Calculated properties

formula  symmetry  system  theory  average isomer shift relative to Ir metal [mm/s]
Ir12HfSc3  P4/mmm  Mössbauer hyperfine parameters of 193Ir  DFT-r2SCAN  0.63
Mo2CoIr5  Amm2  193Ir Mössbauer spectrum  DFT-r2SCAN  0.72
Ga4Ir3MgCa2  P-4m2  Mössbauer hyperfine parameters of 193Ir  DFT-r2SCAN  0.94
Y5ZrIr6  Immm  193Ir Mössbauer spectrum  DFT-r2SCAN  1.36
Ir2NiGe  Fmmm  193Ir Mössbauer spectrum  DFT-r2SCAN  -0.50
Ir5NiV6  P2/m  Mössbauer hyperfine parameters of 193Ir  DFT-r2SCAN  1.47
Ca2Ir3PtSn4  P-4m2  193Ir Mössbauer spectrum  DFT-r2SCAN  -0.05
Ga2Ir2NiFeTi2  P-4m2  Mössbauer hyperfine parameters of 193Ir  DFT-r2SCAN  0.83
ZnIr4La2Sb3  P-4m2  Mössbauer hyperfine parameters of 193Ir  DFT-r2SCAN  -0.55
Ir9Ru2Fe  P4/mmm  Mössbauer hyperfine parameters of 193Ir  DFT-r2SCAN  0.40
Zn5Ir5La2  Pmmm  Mössbauer hyperfine parameters of 193Ir  DFT-r2SCAN  0.24